Calculated properties

Pd6In2Sb (P-62m); r²SCAN; ρλ product along the least favorable axis 16.8 ×10⁻¹⁶ Ω m²
ThRu (Cmcm); r²SCAN; D(E_F) with spin-orbit interaction 0.61 per eV per atom
PrPt3B (P4mm); r²SCAN; V_zz at the B nucleus -0.70 ×10²¹ V/m²; asymmetry parameter of the electric field gradient at B 0.00; magnitude of the B quadrupole coupling constant 0.685 MHz; highest B NQR frequency 0.343 MHz
L12 NbRu3 (Pm-3m); r²SCAN; energy of the highest-frequency phonon mode 26 meV
Ti3Zn4Al2 (C2/m); r²SCAN; closest Zn–Zn contact distance 2.41 angstrom; Zn–Al nearest-neighbor distance 2.46 angstrom; Ti–Zn nearest-neighbor distance 2.83 angstrom
GeSb2Te4 (R3m); r²SCAN+rVV10; exfoliation energy per unit area 19.6 meV Å⁻²; E_exf per atom 43 meV atom⁻¹; E_exf (lower-energy stacking) 21.0 meV Å⁻²; vacuum level shift ΔE_vac across the layer 0.54 eV
IrAt3 (C2/m); r²SCAN+rVV10; electron band mass 0.67 m0
Mg15In (P-6m2); r²SCAN; C11 73.7 GPa; C12 27.6 GPa; C13 21.5 GPa; C33 79.7 GPa; C44 19.6 GPa
WTe2 (P-6m2), holes; r²SCAN with spin–orbit coupling (remark: The undoped crystal's own electrons and holes change the coefficient by 10 μV/K or more up to 10¹⁹ per cm³ at 900 K, and the second set's often at heavier doping and lower temperature too. Those values hang on the gap, and on giving electrons and holes the same relaxation time. r2SCAN usually makes a gap too narrow); S (900 K, doping 1e+18 cm⁻³) 93 uV/K; S (900 K, doping 1e+19 cm⁻³) 396 uV/K; S (900 K, doping 1e+20 cm⁻³) 240 uV/K; S (900 K, doping 1e+21 cm⁻³) 100 uV/K
Al2Se3 (Cc), substitutional nitrogen on the selenium site (N_Se), at (0.36, 0.41, 0.12) on Wyckoff site 4a, growth optimized to form this defect; r²SCAN with HSE06 band edges (remark: further charges may be stable); defect formation energy at mid-gap 0.81 eV
RbAg2AsS4 (I-42m); r²SCAN+rVV10; bulk modulus 43 GPa
BaGeB2S6 (P1); r²SCAN; highest linear electro-optical (Pockels) coefficient 3.61 pm/V; maximum electro-optic figure of merit n³r 48.1 pm/V; maximum n³r/ε with ε along the applied field 4.87 pm/V
Au5ZnGa (Cmcm); r²SCAN; absorptive part ε_2 of the interband dielectric function averaged from 800 to 2500 nm 41
Rb2HgTeS (P21/m); r²SCAN+rVV10; V_zz at the Te nucleus 31.6 ×10²¹ V/m²; asymmetry parameter of the electric field gradient at Te 1; V_zz at the S nucleus 15.4 ×10²¹ V/m²; asymmetry parameter of the electric field gradient at S 0.28; magnitude of the S quadrupole coupling constant 25.9 MHz; highest S NQR frequency 13.1 MHz
NaLu(SO4)2 (P21/m); r²SCAN shifted to the HSE06 gap; refractive index n_b at 589 nm 1.63; RI at 589 nm (vibration direction 32° from a) 1.63; RI at 589 nm (39° from the c axis) 1.68
MgSc3S (Pm-3m), substitutional iron on the magnesium site (Fe_Mg), 1-in-8 replacement; r²SCAN (remark: doubtful); D(E) averaged from about 0.4 eV below to about 0.4 eV above E_F 0.744 states/eV per atom